Simulation summary

r²SCAN gives Mg3IrPd2Ga3 in P-62m a first-neighbor distance r(Ir–Ga) of 2.58 Å, a first-neighbor distance r(Pd–Ga) of 2.64 Å and a first-neighbor distance r(Mg–Pd) of 2.75 Å. HSE06 predicts that Tl2MnCl4 in P21/m has a calculated minimum direct band gap of 4.43 eV. PBEsol predicts that LaBi2O4Cl in P4/mmm has a strong-absorption onset (α = 10 μm⁻¹) of 3.440 eV, a reflectance at 589 nm of 20.83 %, a refractive index n (λ = 589 nm) of 2.677, an absorption index k at 589 nm of 0.080, a refractive index n (λ = 193 nm) of 1.796 and an absorption index k at 193 nm of 1.988. r2SCAN with HSE06 band edges predicts that the Cl_S defect in Sr2P2S6 in P21/c (at (0.36, 0.5, 0.26) on a 4e lattice site) (remark: further charges may be stable) has a ZPL energy for hole capture by the -1 charge state of 2.14 eV, a Franck-Condon shift d_FC for capture of a hole by a center of charge -1 of 0.88 eV, a mean energy of the phonons coupled to hole capture by a centre of charge -1 of 28 meV, a lower bound on the HR factor for hole capture at charge -1 of 31.1, a classical hole capture barrier (q = -1) of 0.46 eV and a photoluminescence peak energy for radiative recombination of a valence-band hole with the defect in charge state -1 of 1.27 eV. PBEsol predicts that CaPdAgSi2 in I-4m2 has an E_form of -0.57 eV/atom. vdW-DF3-opt2 predicts that the (010) facet of AgCuAu2Sn2 in Cmme (d_slab = 19.9 Å) has a work function Φ of 4.73 eV. r²SCAN predicts that SrAg2GaS4 in I-42m has an imaginary dielectric function ε_2 (interband only) at 0.5 eV of 8.8, an imaginary dielectric function ε_2 (interband only) at 0.75 eV of 11, an imaginary dielectric function ε_2 (interband only) at 1 eV of 3.0, an imaginary dielectric function ε_2 (interband only) at 1.25 eV of 1.2, an imaginary dielectric function ε_2 (interband only) at 1.5 eV of 1.5 and an imaginary dielectric function ε_2 (interband only) at 2 eV of 2.2. PBE0 gives the F_O-Cu_Zn associate in wurtzite zinc(II) oxide a pairing energy ((Cu_Zn-F_O)^{+1} formed from Cu_Zn^{0} + F_O^{+1}, isolated defects minus complex) of 0.34 eV. evGW@r2SCAN gives ScAl2CNO in R-3m a calculated minimum direct band gap of 2.916 eV. r2SCAN+DMFT at 600 K with a fixed double counting, paramagnetic, from the conductivity under 0.5 eV predicts that Zr3Mn4Ge4 in Immm has an effective plasma frequency ω_p from the DMFT optical spectral weight below 0.5 eV of 3.26 eV. r2SCAN+rVV10 with HSE06 band edges gives the N_Te defect in ordered CuAlTe1.5Se0.5 in C2 (4c position, (x, y, z) = (0.25, 0.74, 0.76), growth chemical potentials minimizing the defect's E_form) a formation energy in the 0 charge state with the Fermi level at the valence band maximum of 3.05 eV and a formation energy in the -1 charge state with the Fermi level at the valence band maximum of 3.11 eV. r2SCAN shifted to the HSE06 gap gives LaZn3N3 in P63/mmc a calculated optical absorption onset relative to E_g of 0.03 eV, a photon energy at which the direct absorption coefficient reaches 10 μm⁻¹ of 3.20 eV, a direct optical absorption coefficient α at λ = 589 nm of 2.6 per μm and a theoretical maximum power conversion efficiency of a 0.5 μm thick solar cell from direct absorption of 23.2 %. r2SCAN+U predicts that Rb3CePu2O9 in Cm has an energy above the convex hull of 58 meV atom⁻¹ and a mass density of 6.85 g cm⁻³. GAM gives PtNiAl2 in Fm-3m an E_form of -0.74 eV/atom. r2SCAN+U predicts that CsTlNpBr6 in P-31c has an E_form of -1.60 eV/atom. HSE06 gives the V_Sn-Ta_Sn associate in rutile stannic oxide in P42/mnm (remark: Ta_Sn–v_Sn can rearrange into a lower defect; v_Sn(-4) may not be converged; v_Sn can rearrange into a lower defect) a pairing energy ((Ta_Sn-V_Sn)^{-3} formed from Ta_Sn^{+1} + V_Sn^{-4}, isolated defects minus complex) of 3.01 eV.